Computed values

crystal, functional, hydrostatic piezoelectric charge coefficient [pC/N], largest shear piezoelectric strain constant [pC/N], maximum thickness-shear mode (TSM) coupling k² [%]
chalcopyrite silver aluminum ditelluride, r2SCAN+rVV10, 0.0, 5.61, 0.9